DFT results

We ran PBEsol+D3 on Cd4S3Te in P3m1 and found that its unit cell volume is 206.9 Å³ and its number of formula units Z is 1.

When RbLiBr2 in P4/nmm, No. 129 is calculated with PBEsol, the unit cell volume is 241.3 Å³ and the number of formula units Z is 2.

We ran r²SCAN on Hf5Nb in P-62m, No. 189 and found that its unit cell volume is 130.0 Å³ and its number of formula units Z is 1.

We ran r2SCAN+U on WMoO4 in P-6m2, No. 187 and found that its unit cell volume is 71.58 Å³ and its number of atoms in the cell is 6.

When In12P6BiSb4As in Cm, No. 8 is calculated with PBEsol, the unit cell volume is 1417 Å³, the number of atoms in the cell is 48 and the volume per atom is 29.52 Å³.

We ran PBE on IrGe in Pnma and found that its unit cell volume (Z = 4) is 128.2 Å³ and its volume per atom is 16.03 Å³.

We ran r²SCAN on KSi2N3 in Cmc2_1, No. 36 and found that its unit cell volume is 268.6 Å³ and its number of atoms in the cell is 24.

We ran PBEsol on MnRu3Ge4 in R3, No. 146 and found that its unit cell volume (hexagonal axes) is 332.3 Å³, its number of formula units Z is 3 and its volume per atom is 13.85 Å³.

We ran HSE06 on La2In2Zn2TeSe5 in Pm, No. 6 and found that its unit cell volume is 385.4 Å³ and its number of atoms in the cell is 12.

We ran r²SCAN on K2NiF4-type Ba2RuO4 and found that its unit cell volume is 216.7 Å³ and its number of atoms in the cell is 14.

When YTaC2 in R-3m, No. 166 is calculated with PET-OMat-S (machine-learned potential), the unit cell volume (hexagonal axes) is 158.1 Å³, the number of formula units Z is 3 and the volume per atom is 13.17 Å³.

We ran r2SCAN+rVV10 on ZrHf3SSe7 in Cm and found that its unit cell volume is 599.5 Å³ and its number of formula units Z is 2.

We ran PBE on Ra(IO3)2 in C2/c, No. 15 and found that its unit cell volume is 751.7 Å³ and its number of atoms in the cell is 36.

When eta-TiNi3 is calculated with EAM (force field), the unit cell volume (Z = 4) is 196.2 Å³.

When Mg5AgAu2 in Pbam, No. 55 is calculated with r²SCAN, the unit cell volume (16 atoms) is 295.2 Å³.

When Ba4Mg2BiAsSb2 in Pm, No. 6 is calculated with r²SCAN, the unit cell volume (10 atoms) is 371.7 Å³.

When TlSn3Te4 in Cmmm, No. 65 is calculated with r2SCAN+rVV10, the unit cell volume (16 atoms) is 509.9 Å³.

When Al3P2As in P3m1, No. 156 is calculated with PET-MAD-S 1.6 (machine-learned potential), the unit cell volume (Z = 1) is 127.8 Å³.

We ran PBEsol on BeCd3Te3Se in R3m, No. 160 and found that its unit cell volume (hexagonal axes, Z = 3) is 700.3 Å³.

We ran r2SCAN+rVV10 on SrZrTe3 in Pnma, No. 62 and found that its unit cell volume (20 atoms) is 638.4 Å³.

We ran r2SCAN+rVV10 on La4Bi3 in I-43d, No. 220 and found that its unit cell volume is 958.4 Å³, its number of formula units Z is 4 and its volume per atom is 34.23 Å³.

When (N2S3)(AsF6)2 in P1, No. 1 is calculated with r2SCAN+D4, the unit cell volume (19 atoms) is 307.4 Å³.

When Mg4FeRh5 in P4/mmm, No. 123 is calculated with r²SCAN, the unit cell volume is 144.5 Å³ and the number of atoms in the cell is 10.

We ran r²SCAN on Ti6CrRu5 in Immm, No. 71 and found that its unit cell volume is 345.8 Å³, its number of atoms in the cell is 24 and its volume per atom is 14.41 Å³.

We ran r2SCAN+U on Na2CuO2 in Cmc2_1, No. 36 and found that its unit cell volume is 242.4 Å³, its number of formula units Z is 4 and its volume per atom is 12.12 Å³.

We ran r²SCAN on Ba6NiPdAu2 in R3 and found that its unit cell volume (hexagonal axes, Z = 3) is 1239 Å³ and its volume per atom is 41.31 Å³.

When Mo2S2SeTe in P3m1 is calculated with r2SCAN+rVV10, the unit cell volume is 122.7 Å³, the number of formula units Z is 1 and the volume per atom is 20.45 Å³.

When CuCAsS in R3m, No. 160 is calculated with PBEsol, the unit cell volume (hexagonal axes) is 241.3 Å³ and the number of formula units Z is 3.

When AgIn3As2Te2 in P-4m2, No. 115 is calculated with LDA, the unit cell volume is 237.7 Å³ and the number of formula units Z is 1.

When RhPdAs in F-43m is calculated with r²SCAN, the unit cell volume (12 atoms) is 192.2 Å³.

We ran PET-MAD-S 1.6 (machine-learned potential) on Pt3Au2 in P-3m1, No. 164 and found that its unit cell volume is 81.11 Å³ and its number of formula units Z is 1.

When 4H-germanium is calculated with PBEsol, the unit cell volume is 182.4 Å³, the number of atoms in the cell is 8 and the volume per atom is 22.80 Å³.